Simulation summary

## CoFe2 (I4/mmm, no. 139)
r²SCAN results
450 nm reflectance: 50 %
550 nm reflectance: 51 %
633 nm reflectance: 53 %
650 nm reflectance: 54 %

## AgPt5Zn6 (Cmmm, no. 65)
r²SCAN results
450 nm reflectance: 47 %
550 nm reflectance: 56 %
633 nm reflectance: 62 %
650 nm reflectance: 63 %

## MoPdPt6 (P4/mmm, no. 123)
r²SCAN results
450 nm reflectance: 70 %
550 nm reflectance: 72 %
633 nm reflectance: 74 %
650 nm reflectance: 74 %

## Ti2Ta2Rh (I4/mmm)
r²SCAN results
450 nm reflectance: 49 %
550 nm reflectance: 59 %
633 nm reflectance: 61 %
650 nm reflectance: 62 %